Calculated properties

With PBE+U, we obtain for orthorhombic K<sub>2</sub>MnGe<sub>2</sub>O<sub>6</sub> (space group C222<sub>1</sub>) (remark: another spin order may be lower) a net moment of 5.00 μB/formula unit.
Calculations on orthorhombic AcRhS<sub>3</sub> (space group Pnma) with r²SCAN+rVV10 yield a magnetic moment of 0.00 μB per formula unit.